Simulation summary

With r2SCAN, we obtain for Au7Al2Sn2 (P-1, triclinic) an elastic constant (C44) of 14.4 GPa, an elastic constant (C55) of 18.3 GPa, an elastic constant (C66) of 27.2 GPa, an elastic constant (C14) of 10.2 GPa, an elastic constant (C15) of 13.3 GPa and an elastic constant (C16) of 8.4 GPa. Calculations on Y8As4PSe3 (R-3m) with r2SCAN yield a states at the Fermi level per eV per atom of its element (Y 4d) of 0.49, a states at the Fermi level per eV per atom of its element (As 4s) of 0.003, a states at the Fermi level per eV per atom of its element (As 4p) of 0.077, a states at the Fermi level per eV per atom of its element (P 3p) of 0.075 and a states at the Fermi level per eV per atom of its element (Se 4p) of 0.068. Calculations on PbZnIn2Br6 (R-3, rhombohedral) with r2SCAN+rVV10 yield an electrons per atom (filled shells, Pb 6s) of 2.0, a band centre from the valence band top (filled shells, Pb 6s) of -6.99 eV, an electrons per atom (filled shells, Pb 6p) of 1.4, an electrons per atom (filled shells, Zn 3d) of 10, a band centre from the valence band top (filled shells, Zn 3d) of -6.40 eV and an electrons per atom (filled shells, In 5s) of 2.0. With HSE06+D3(BJ), we obtain for Ga6Se5S (P3m1) a lowest optical phonon at the zone centre (negative if imaginary) of 19.38 cm⁻¹. Calculations on Ta2NbRu2Cu (P4mm, tetragonal) with PBEsol yield a lattice constant a of 3.023 Å, a lattice constant c of 10.06 Å, a density of 13.02 g/cm³ and a mean distance to the nearest neighbour of 2.685 Å. Calculations on Tb5Ni2In4 (Pbam, orthorhombic) with r2SCAN yield a resistivity times mean free path along worst axis of 44.0 ×10⁻¹⁶ Ω m². With r2SCAN, we obtain for Ca3MgAg (P21/m, monoclinic) a bulk modulus of 25 GPa. Calculations on Sr2ZnRuO5 (Cmc21) with r2SCAN yield an electron density of states mass of 23 m_e, an effective density of conduction states at 300 K of 2.8e+21 per cm³, a distance to the next conduction band of its spin of 0.00 eV, a hole mass of 2.8 m_e, a hole density of states mass of 7.7 m_e and an effective density of valence states at 300 K of 5.4e+20 per cm³. With r2SCAN, we obtain for CaPd4Au8 (I4/mmm, tetragonal) an energy of formation of -0.3 eV per atom. Calculations on YPt2Al3 (P6/mmm, hexagonal) with r2SCAN (remark: metallic, and in good metals electrons carry most of the heat) yield a bulk over shear modulus of 2.01, a longitudinal sound speed of 5.19 km/s, a transverse sound speed of 2.84 km/s, a mean sound speed of 3.17 km/s, a Debye temperature of 363 K and a minimum lattice thermal conductivity of 0.89 W/(m K). With PBEsol, we obtain for Ba4AuAg2(010) (C2/m, monoclinic) (film 12.0 angstroms in thickness) a surface energy of 0.5 J/m². With r2SCAN+rVV10 with HSE06 band edges, we obtain for P63mc ZnO(10-10) on P3221 SiO2(10-10) a valence offset (film less substrate) of 1.45 eV and a conduction offset (film less substrate) of -3.89 eV. Calculations on amorphous GeAsSe (atomic ratio Ge:As:Se = 7:15:78) with r2SCAN+rVV10 (remark: a learned potential made the glass; this method failed its lab check; its conductivities tend to be low) yield a Allen-Feldman thermal conductivity (600 K) of 0.138 W/(m K). Calculations on Cs3Rb4NaI8 (R-3m, rhombohedral) with r2SCAN+rVV10 yield a mean Bader charge (Cs) of 0.80 e, a mean Bader charge (Rb) of 0.83 e, a mean Bader charge (Na) of 0.90 e and a mean Bader charge (I) of -0.83 e. With HSE06+SOC, we obtain for p-type carriers in LiSr2SiO4F (P21/m, monoclinic) a highest power factor over relaxation time (300 K) of 12 ×10¹⁰ W/(m K² s), a highest power factor over relaxation time (600 K) of 27 ×10¹⁰ W/(m K² s) and a highest power factor over relaxation time (900 K) of 36 ×10¹⁰ W/(m K² s). With r2SCAN, we obtain for Sr4RhPd (C2/c, monoclinic) a resistivity times mean free path along worst axis of 63.5 ×10⁻¹⁶ Ω m².